ZrVMoGa4 (space group I-4m2) was studied in r²SCAN, where its unit cell volume equals 219.2 Å³, its number of atoms in the cell equals 14 and its volume per atom equals 15.66 Å³.

Within GGA-PBEsol, Ag3Si (space group C2/m, no. 12) is found to have a volume of the unit cell (16 atoms) of 259.0 Å³ and a volume per atom of 16.19 Å³.

Within r2SCAN+rVV10, ScAgSe2 (space group P212121, no. 19) is found to have a cell volume V (16 atoms) of 351.2 Å³.

CuIrRuNb (space group Pmmm, no. 47) was studied in PET-OMAD-S (machine-learned potential), where its unit-cell volume equals 55.74 Å³ and its number of formula units Z equals 1.

Na2GeS3 (space group P21/c, no. 14) was studied in r2SCAN+rVV10, where its unit cell volume equals 546.5 Å³, its number of formula units Z equals 4 and its volume per atom equals 22.77 Å³.

Within rev-vdW-DF2, Pb4AgO4Cl (space group P4/n, no. 85) is found to have a unit cell volume (20 atoms) of 429.1 Å³.

Within DFT-LDA, Ca2MgGaN3 (space group Cm) is found to have a unit-cell volume (Z = 2) of 190.7 Å³.

Within r²SCAN, Ga2InMg4 (space group R-3m, no. 166) is found to have a unit cell volume (hexagonal axes, Z = 3) of 450.2 Å³.

HgCdTe2 (space group P3m1, no. 156) was studied in GGA-PBEsol, where its unit cell volume equals 137.8 Å³ and its number of formula units Z equals 1.

Within DFT-LDA, A15 Mo3Pt (space group Pm-3n) is found to have a unit cell volume (Z = 2) of 120.3 Å³ and a volume per atom of 15.03 Å³.

Within GGA-PBE, Mg2SSe (space group F-43m, no. 216) is found to have a volume of the conventional unit cell of 1594 Å³, a number of formula units Z of 16 and a volume per atom of 24.91 Å³.

Within DFT-LDA, Ga2O3 (space group R3m) is found to have a conventional cell volume (hexagonal axes) of 148.6 Å³ and a number of formula units Z of 3.

GaAlZrHf5N2 (space group Cm, no. 8) was studied in GGA-PBEsol, where its unit cell volume equals 325.6 Å³ and its number of formula units Z equals 2.

SnTi2 (space group P-62m, no. 189) was studied in HSEsol, where its volume of the unit cell (Z = 2) equals 107.5 Å³.

SrCo2ZrO6 (space group P4/mmm) was studied in GGA-PBEsol, where its unit cell volume (Z = 1) equals 99.66 Å³ and its volume per atom equals 9.966 Å³.

Within r2SCAN+U, nickel(II) stannate (space group R3c, no. 161) is found to have a volume of the unit cell (hexagonal axes, Z = 6) of 330.9 Å³.

Within MACE-MPA-0 (machine-learned potential), Pb2ZnMgSb4 (space group I-4, no. 82) is found to have a unit-cell volume (16 atoms) of 557.8 Å³ and a volume per atom of 34.86 Å³.

Ag3Au2 (space group Immm, no. 71) was studied in PET-OMAD-S (machine-learned potential), where its conventional cell volume (Z = 2) equals 167.3 Å³.

Within MACE-MPA-0 (machine-learned potential), CuMoNbZr (space group F-43m, no. 216) is found to have a conventional cell volume of 270.2 Å³, a number of formula units Z of 4 and a volume per atom of 16.89 Å³.

InCaLiF6 (space group P3, no. 143) was studied in r²SCAN, where its unit-cell volume equals 98.10 Å³ and its number of atoms in the cell equals 9.

Mg2CdZnO4 (space group R3m) was studied in MACE-MPA-0 (machine-learned potential), where its conventional cell volume (hexagonal axes) equals 257.8 Å³ and its number of formula units Z equals 3.

Within PBE+U, TiCrO3F2 (space group Cmcm) is found to have a unit cell volume (Z = 4) of 390.3 Å³ and a volume per atom of 13.94 Å³.

tritantalum pentanitride (space group Cmcm, no. 63) was studied in GGA-PBE, where its unit cell volume (Z = 4) equals 415.7 Å³.

Nb2TaP3 (space group I4/mmm, no. 139) was studied in LAK, where its unit cell volume (12 atoms) equals 199.7 Å³.

Within r²SCAN, Zn2Eu3Sb3O14 (space group R-3m, no. 166) is found to have a volume of the unit cell (hexagonal axes) of 823.0 Å³ and a number of formula units Z of 3.

Np2S5 (space group P42/nmc, no. 137) was studied in GGA-PBEsol, where its unit-cell volume equals 251.9 Å³ and its number of atoms in the cell equals 14.

Within r²SCAN, Li2CoSi3 (space group R-3m) is found to have a volume of the conventional unit cell (hexagonal axes) of 236.3 Å³ and a number of atoms in the cell of 18.

La7Pt9Bi2 (space group Cmmm) was studied in GGA-PBE, where its volume of the conventional unit cell equals 892.1 Å³, its number of atoms in the cell equals 36 and its volume per atom equals 24.78 Å³.

Within rVV10, ScFBrI (space group R3m, no. 160) is found to have a unit cell volume (hexagonal axes, 12 atoms) of 282.7 Å³ and a volume per atom of 23.56 Å³.

rhombohedral perovskite BiAlO3 was studied in GGA-PBEsol, where its conventional cell volume (hexagonal axes) equals 330.0 Å³ and its number of atoms in the cell equals 30.

Within GGA-PBE, Ga5Al3O12 (space group P1, no. 1) is found to have a volume of the conventional unit cell of 186.5 Å³ and a number of formula units Z of 1.

Within PBEsol+D3, In3BN3P (space group P3m1, no. 156) is found to have a volume of the conventional unit cell (Z = 1) of 117.9 Å³ and a volume per atom of 14.74 Å³.